Computed values

We ran MACE-MPA-0 (machine-learned potential) on TiP-type HfAs and found that its cell volume V (Z = 4) is 159.8 Å³ and its volume per atom is 19.97 Å³.
We ran HSE06 hybrid DFT on CsTl2I3 (P-3m1) and found that its cell volume V is 296.3 Å³ and its number of formula units Z is 1.